Simulation summary

Q: What does r2SCAN give for RbCoNiH6 (Imma)?
A: The crystal density is 4.47 g/cc, the E_hull (compound itself excluded from the hull) is 54 meV/atom, the cohesive energy (E_coh) is 2.77 eV/atom and the electronic DOS g(E_F) is 0.05 per eV per atom.

Q: What does r2SCAN give for CaBeSi (P63/mmc)?
A: The crystal density is 2.25 g/cc, the cohesive energy (E_coh) is 3.91 eV/atom and the electronic DOS g(E_F) is 0.21 per eV per atom.

Task: estimate the r2SCAN+rVV10 result for Mg2PoTe (Pbam, #55).
Answer: crystal density 4.53 g/cc, E_hull (compound itself excluded from the hull) 21 meV/atom and cohesive energy (E_coh) 3.01 eV/atom

Q: What does r2SCAN give for LaTc4Si2 (Cmmm, #65)?
A: The crystal density is 8.11 g/cc, the E_hull (compound itself excluded from the hull) is -88 meV/atom and the electronic DOS g(E_F) is 0.77 per eV per atom.